crystal	space group	method	peak figure of merit with electrons at 300 K for the calculated lattice
Cu6HfTaTe7I	Cm, monoclinic	derived from AMSET without the carriers' screening of phonons (r2SCAN's bands fitted to HSE06's, with spin-orbit coupling), and from the phonons' Boltzmann equation (r2SCAN+rVV10)	0.21